First-principles data

According to DFT-r2SCAN, Mg<sub>5</sub>In<sub>8</sub>Sn (No. 82) has a σ<sub>abs</sub>/V for a small spherical nanoparticle in water at λ = 400–700 nm of 7.3 μm²/μm³ and a σ<sub>abs</sub>/V for a small spherical nanoparticle in water at λ = 700–1350 nm of 1.9 μm²/μm³. At the DFT-r2SCAN level, Li<sub>6</sub>Eu<sub>2</sub>P<sub>5</sub> (No. 139) shows a σ<sub>abs</sub>/V for a small spherical nanoparticle in water at λ = 400–700 nm of 8.1 μm²/μm³ and a σ<sub>abs</sub>/V for a small spherical nanoparticle in water at λ = 700–1350 nm of 6.3 μm²/μm³. According to DFT-r2SCAN, CaNi<sub>3</sub>P<sub>2</sub> (No. 12) has a σ<sub>abs</sub>/V for a small spherical nanoparticle in water at λ = 400–700 nm of 23 μm²/μm³ and a σ<sub>abs</sub>/V for a small spherical nanoparticle in water at λ = 700–1350 nm of 7.7 μm²/μm³. According to DFT-r2SCAN, Ca2Ir3GaGe4 (P-4m2) has a σ<sub>abs</sub>/V for a small spherical nanoparticle in water at λ = 400–700 nm of 23 μm²/μm³ and a σ<sub>abs</sub>/V for a small spherical nanoparticle in water at λ = 700–1350 nm of 5.2 μm²/μm³. At the DFT-r2SCAN level, Y<sub>2</sub>CoGe (No. 38) shows a σ<sub>abs</sub>/V for a small spherical nanoparticle in water at λ = 400–700 nm of 19 μm²/μm³ and a σ<sub>abs</sub>/V for a small spherical nanoparticle in water at λ = 700–1350 nm of 5.4 μm²/μm³. At the DFT-r2SCAN level, HgCd<sub>4</sub>O<sub>5</sub> (No. 87) shows a σ<sub>abs</sub>/V for a small spherical nanoparticle in water at λ = 400–700 nm of 8.2 μm²/μm³ and a σ<sub>abs</sub>/V for a small spherical nanoparticle in water at λ = 700–1350 nm of 0.74 μm²/μm³. At the DFT-r2SCAN level, Zr<sub>2</sub>Mn<sub>3</sub>Ni (No. 166) shows a σ<sub>abs</sub>/V for a small spherical nanoparticle in water at λ = 400–700 nm of 14 μm²/μm³ and a σ<sub>abs</sub>/V for a small spherical nanoparticle in water at λ = 700–1350 nm of 4.4 μm²/μm³. According to DFT-r2SCAN, GdScZn4 (P6/mmm) has a σ<sub>abs</sub>/V for a small spherical nanoparticle in water at λ = 400–700 nm of 24 μm²/μm³ and a σ<sub>abs</sub>/V for a small spherical nanoparticle in water at λ = 700–1350 nm of 6.0 μm²/μm³. According to DFT-r2SCAN, MgCoGa<sub>5</sub> (No. 123) has a σ<sub>abs</sub>/V for a small spherical nanoparticle in water at λ = 400–700 nm of 8.5 μm²/μm³ and a σ<sub>abs</sub>/V for a small spherical nanoparticle in water at λ = 700–1350 nm of 3.0 μm²/μm³. According to DFT-r2SCAN, Ti<sub>3</sub>Al<sub>5</sub> (No. 139) has a σ<sub>abs</sub>/V for a small spherical nanoparticle in water at λ = 400–700 nm of 14 μm²/μm³ and a σ<sub>abs</sub>/V for a small spherical nanoparticle in water at λ = 700–1350 nm of 4.1 μm²/μm³. At the DFT-r2SCAN level, ZnCo4Se8 (F-43m) shows a σ<sub>abs</sub>/V for a small spherical nanoparticle in water at λ = 400–700 nm of 18 μm²/μm³ and a σ<sub>abs</sub>/V for a small spherical nanoparticle in water at λ = 700–1350 nm of 6.9 μm²/μm³. According to r2SCAN+rVV10, BaTaP (P4/nmm) has a σ<sub>abs</sub>/V for a small spherical nanoparticle in water at λ = 400–700 nm of 15 μm²/μm³ and a σ<sub>abs</sub>/V for a small spherical nanoparticle in water at λ = 700–1350 nm of 11 μm²/μm³. At the DFT-r2SCAN level, HfIr<sub>7</sub> (No. 225) shows a σ<sub>abs</sub>/V for a small spherical nanoparticle in water at λ = 400–700 nm of 11 μm²/μm³ and a σ<sub>abs</sub>/V for a small spherical nanoparticle in water at λ = 700–1350 nm of 2.8 μm²/μm³. At the DFT-r2SCAN level, NbPd2Zn (P4/mmm) shows a σ<sub>abs</sub>/V for a small spherical nanoparticle in water at λ = 400–700 nm of 16 μm²/μm³ and a σ<sub>abs</sub>/V for a small spherical nanoparticle in water at λ = 700–1350 nm of 4.2 μm²/μm³. According to DFT-r2SCAN, Y<sub>2</sub>Ag<sub>2</sub>Ge<sub>3</sub> (No. 63) has a σ<sub>abs</sub>/V for a small spherical nanoparticle in water at λ = 400–700 nm of 12 μm²/μm³ and a σ<sub>abs</sub>/V for a small spherical nanoparticle in water at λ = 700–1350 nm of 5.3 μm²/μm³. At the DFT-r2SCAN level, Pt2GeSi2 (P21/m) shows a σ<sub>abs</sub>/V for a small spherical nanoparticle in water at λ = 400–700 nm of 15 μm²/μm³ and a σ<sub>abs</sub>/V for a small spherical nanoparticle in water at λ = 700–1350 nm of 5.2 μm²/μm³. At the DFT-r2SCAN level, Pd<sub>4</sub>Au<sub>3</sub>Sn (No. 139) shows a σ<sub>abs</sub>/V for a small spherical nanoparticle in water at λ = 400–700 nm of 21 μm²/μm³ and a σ<sub>abs</sub>/V for a small spherical nanoparticle in water at λ = 700–1350 nm of 4.9 μm²/μm³. At the DFT-r2SCAN level, Ca<sub>2</sub>Pd<sub>4</sub>GeSi<sub>3</sub> (No. 115) shows a σ<sub>abs</sub>/V for a small spherical nanoparticle in water at λ = 400–700 nm of 37 μm²/μm³ and a σ<sub>abs</sub>/V for a small spherical nanoparticle in water at λ = 700–1350 nm of 3.5 μm²/μm³. At the DFT-r2SCAN level, CoAgZn<sub>6</sub> (No. 123) shows a σ<sub>abs</sub>/V for a small spherical nanoparticle in water at λ = 400–700 nm of 12 μm²/μm³ and a σ<sub>abs</sub>/V for a small spherical nanoparticle in water at λ = 700–1350 nm of 3.7 μm²/μm³. According to DFT-r2SCAN, Zr4Ta3 (I4/mmm) has a σ<sub>abs</sub>/V for a small spherical nanoparticle in water at λ = 400–700 nm of 19 μm²/μm³ and a σ<sub>abs</sub>/V for a small spherical nanoparticle in water at λ = 700–1350 nm of 3.7 μm²/μm³. At the DFT-r2SCAN level, Cu<sub>5</sub>Zn<sub>7</sub>In (No. 44) shows a σ<sub>abs</sub>/V for a small spherical nanoparticle in water at λ = 400–700 nm of 8.4 μm²/μm³ and a σ<sub>abs</sub>/V for a small spherical nanoparticle in water at λ = 700–1350 nm of 1.6 μm²/μm³. At the DFT-r2SCAN level, V2Mn3Ge2 (R3m) shows a σ<sub>abs</sub>/V for a small spherical nanoparticle in water at λ = 400–700 nm of 12 μm²/μm³ and a σ<sub>abs</sub>/V for a small spherical nanoparticle in water at λ = 700–1350 nm of 4.9 μm²/μm³. At the DFT-r2SCAN level, Nb<sub>3</sub>GeC (No. 63) shows a σ<sub>abs</sub>/V for a small spherical nanoparticle in water at λ = 400–700 nm of 13 μm²/μm³ and a σ<sub>abs</sub>/V for a small spherical nanoparticle in water at λ = 700–1350 nm of 3.9 μm²/μm³. At the DFT-r2SCAN level, Hf<sub>3</sub>Ir<sub>2</sub>Au<sub>3</sub> (No. 189) shows a σ<sub>abs</sub>/V for a small spherical nanoparticle in water at λ = 400–700 nm of 15 μm²/μm³ and a σ<sub>abs</sub>/V for a small spherical nanoparticle in water at λ = 700–1350 nm of 5.1 μm²/μm³.